First-principles data

LuHSe [P63/mmc, #194]
functional: HSEsol
unit-cell volume (Z = 2): 91.38 Å³

Au2MgO4 [I41/a, #88]
functional: r2SCAN+rVV10
cell volume V: 325.9 Å³
number of atoms in the cell: 28
volume per atom: 11.64 Å³

FeNiF6 [P4/mmm, #123]
functional: r2SCAN+U
volume of the conventional unit cell (8 atoms): 109.1 Å³

ReO3-type tungsten trioxide
functional: BLYP
unit cell volume: 57.83 Å³
number of formula units Z: 1

RbK2LuBr6 [Pc]
functional: r2SCAN+rVV10
volume of the conventional unit cell: 698.0 Å³
number of formula units Z: 2

W3Se2S12 [P1, #1]
functional: r2SCAN+D4
conventional cell volume: 405.8 Å³
number of formula units Z: 1

ZrTe3O8 [Ia-3]
functional: r2SCAN
volume of the unit cell: 1477 Å³
number of formula units Z: 8

Hg5MgS6 [Cm, #8]
functional: r2SCAN
unit cell volume (24 atoms): 611.2 Å³